Calculated properties

* AuPd2In in I4/mmm, no. 139: LDA (VWN) (remark: doubtful) ⟨vF⟩ 9.610 10⁵ m/s